Within r2SCAN, Ti3C2 (P-3m1) (no spin) is found to have a bulk modulus of 166 GPa.
Within r2SCAN+rVV10, Y6Si2PTe3 (C2/m, #12) is found to have a bulk modulus of 71 GPa.
AgZnGaTe3 (Cm, #8) was studied in r2SCAN, where its bulk modulus equals 47 GPa.
Within r2SCAN, MnFe3Si4 (R3, #146) is found to have a bulk modulus of 210 GPa.